Simulation summary

CaIr2RhAl4 (space group #166), (10-10) facet, 6.1 Å thick by DFT-r2SCAN → surface energy 1.6 J m⁻²
CaB2C2 (space group #127), (2 0 1) facet by DFT-r2SCAN → surface energy 1.4 J m⁻²
Co3Ga2 (space group #166), (01-12) facet by DFT-r2SCAN → surface energy 1.6 J m⁻²
Ag2PdPtS4 (space group #65), (0 1 0) facet by DFT-r2SCAN (remark: may be polar) → surface energy 0.6 J m⁻²